## YAgP2S6 in P-31c, hole transport
HSE06+SOC results
Seebeck coefficient at 900 K (doping 1e+18 per cm³): 813 μV/K
Seebeck coefficient at 900 K (doping 1e+19 per cm³): 614 μV/K
Seebeck coefficient at 900 K (doping 1e+20 per cm³): 416 μV/K
Seebeck coefficient at 900 K (doping 1e+21 per cm³): 220 μV/K

## CoAgZn2 in P4/mmm
DFT-r2SCAN results
field gradient Vzz (Zn): 0.80 ×10²¹ V/m²
field gradient's asymmetry (Zn): 0.00
quadrupole coupling size (Zn): 2.36 MHz
highest NQR line (Zn): 0.709 MHz

## Mn3PtTe8 in R-3m
r2SCAN+rVV10 results
layer net moment: 9.25 μB per formula unit
layer thickness between outermost nuclei: 3.12 Å
layer strain when freed: -1.7 %
layer spacing in the crystal: 6.19 Å
shortest contact between layers: 3.87 Å

## In3AsTe3 in Cm
r2SCAN+rVV10 results
elastic constant (C46): 4.6 GPa

## Y3RhC4 in Immm
DFT-r2SCAN results
shear modulus: 85.1 GPa
Young's modulus: 216 GPa
Poisson ratio: 0.27
density: 6.22 g/cm³
hydrostatic bulk modulus: 155 GPa
universal anisotropy index: 0.38

## La2Ir5P3 in Ibam
DFT-r2SCAN results
mean Bader charge (La): 1.64 e
mean Bader charge (Ir): -0.58 e
mean Bader charge (P): -0.12 e

## K2NaUBr6 in P21/c
r2SCAN+U results
field gradient Vzz (K): -0.73 ×10²¹ V/m²
field gradient's asymmetry (K): 0.74
quadrupole coupling size (K): 1.06 MHz
highest NQR line (K): 0.577 MHz
field gradient Vzz (Na): 0.11 ×10²¹ V/m²
field gradient's asymmetry (Na): 0.34

## TiH2(101) (I4/mmm)/MgS(100) (Fm-3m) interface
r2SCAN+rVV10 results
shortest distance across: 2.19 Å
interface dipole: 0.764 eV